- hexagonal Zr$_5$Ir$_3$C (space group P6$_3$/mcm): r²SCAN unit cell volume (18 atoms) 313.9 Å³, volume per atom 17.44 Å³
- monoclinic K$_2$Y$_2$HfSe$_6$ (space group C2/m): r2SCAN+rVV10 unit cell volume 649.9 Å³, number of atoms in the cell 22
- normal spinel Zn$_2$SnO$_4$: GGA-PBE unit cell volume 678.0 Å³, number of atoms in the cell 56, volume per atom 12.11 Å³
- CuZnPS4 (space group I-4): HSE unit cell volume 270.6 Å³, number of formula units Z 2
- monoclinic GeSi$_3$ (space group P2/m): optB88-vdW unit cell volume 169.6 Å³, number of formula units Z 2
- hexagonal Zr$_3$PdPt$_2$Al$_3$ (space group P$\bar{6}$2m): r²SCAN unit cell volume (Z = 1) 159.5 Å³
- orthorhombic AlBN$_2$ (space group Pmc2$_1$): PET-OMAD-S (machine-learned potential) unit cell volume (8 atoms) 64.36 Å³
- gamma-CuCl: GGA-PBE unit cell volume (Z = 4) 159.7 Å³, volume per atom 19.97 Å³
- GaAl4PN4 (space group P1): r²SCAN unit cell volume 121.5 Å³, number of formula units Z 1
- MnCl2 (space group Pnnm): r2SCAN+U unit cell volume (6 atoms) 136.6 Å³
- Cu2ZnTiS2Se2 (space group P1): r²SCAN unit cell volume 162.7 Å³, number of atoms in the cell 8
- cubic GaBi$_3$ (space group Pm$\bar{3}$m): PET-MAD-S 1.6 (machine-learned potential) unit cell volume 116.5 Å³, number of formula units Z 1
- rhombohedral SrIrF$_6$ (space group R$\bar{3}$): HSE unit cell volume (hexagonal axes, Z = 3) 461.0 Å³
- Hf2AlSi2 (space group Immm): HSEsol unit cell volume (Z = 2) 163.6 Å³
- monoclinic Sn$_5$Ge$_3$O$_8$ (space group Cm): rVV10 unit cell volume 557.6 Å³, number of formula units Z 2
- SrZnSi (space group I41md): r²SCAN unit cell volume (Z = 4) 283.2 Å³